First-principles data

Pd5Se4 (P21/c), (10-3) surface by RPBE → surface energy per unit area 0.3 J/m2